Simulation summary

1. WSe2 (tungsten diselenide) (space group No. 187): HSE06+SOC undoped conductivity over relaxation time (900 K) 0.0015 ×10¹⁸ per Ω m s